Calculated properties

calcite-type VBO3 (space group R-3c) was studied in AM05, where its unit cell volume (hexagonal axes) equals 263.4 Å³ and its number of formula units Z equals 6.
Hg3S2Se (space group P-3m1) was studied in MACE-MPA-0 (machine-learned potential), where its unit-cell volume equals 136.8 Å³ and its number of formula units Z equals 1.